{"formula": "Lu3TlC", "sg": "No. 221", "case": "mobile holes (h⁺)", "xc": "HSE06+SOC", "peak thermoelectric power factor per relaxation time at 300 K [×10¹⁰ W/(m K² s)]": 5.0, "peak thermoelectric power factor per relaxation time at 600 K [×10¹⁰ W/(m K² s)]": 18, "peak thermoelectric power factor per relaxation time at 900 K [×10¹⁰ W/(m K² s)]": 32}
{"formula": "Ba2Au6AlSi", "sg": "No. 71", "xc": "r2SCAN", "Drude plasma frequency [eV]": 4.34, "r.m.s. Fermi speed [×10⁵ m/s]": 7.76, "ρλ [×10⁻¹⁶ Ω m²]": 21.0, "lowest Drude plasma frequency [eV]": 4.28, "ħω_p (max) [eV]": 4.39, "resistivity scaling figure of merit ρλ for the best axis [×10⁻¹⁶ Ω m²]": 20.4}